Simulation summary

Crystal & Symmetry & Functional & Result \\
\hline
hcp Ir & P63/mmc & GFN1-xTB (tight binding) & unit cell volume 30.79 Å³; number of atoms in the cell 2 \\
Y$_3$ZnN & #123 & PET-OMat-S (machine-learned potential) & volume of the conventional unit cell 104.7 Å³; number of formula units Z 1 \\
BaMg2 & P63/mmc & r²SCAN & cell volume 407.5 Å³; number of formula units Z 4 \\
IrCu$_6$Al & #166 & r²SCAN & volume of the unit cell (hexagonal axes, 24 atoms) 293.1 Å³ \\
LaPd$_2$Ge$_2$ & #139 & r²SCAN & conventional cell volume 194.6 Å³; number of formula units Z 2 \\
BaMgCdAs$_2$ & #119 & r²SCAN & cell volume 262.0 Å³; number of formula units Z 2 \\
Y$_2$SiS & #12 & GGA-PBEsol & unit cell volume 177.5 Å³; number of atoms in the cell 8 \\
CuZnO$_2$ & #156 & PBE+D3(BJ) & unit cell volume 47.25 Å³; number of atoms in the cell 4 \\